Computed values

crystal  space group  case  theory  result
spinel Y2CdSe4  Fd-3m  Se vacancy  r2SCAN, against HSE06's band edges  defect donor level below the conduction band edge 0.10 eV; min(ET − EV, EC − ET) for the deepest defect level 0.10 eV
monoclinic Ni2VS3  P21/m  -  r2SCAN + SOC  μ_orb of V (spins ∥ b) -0.006 Bohr magnetons
tetragonal Pd4As  P-421c  -  DFT (r2SCAN)  shortest Pd–As bond length 2.47 Å
orthorhombic La3ZnSi3  Imm2  -  DFT (r2SCAN)  Ep,mid/Ep,max of the three principal plasma energies 0.44; total solar absorptance of a smooth, flat surface 50 %; daylight transmittance at a film thickness of 200 nm 0.00 %; plasmonic quality factor −ε1/ε2 at 555 nm 0.00; reflectivity R(λ = 555 nm) 45 %; reflectance difference between polarizations at 555 nm 12 points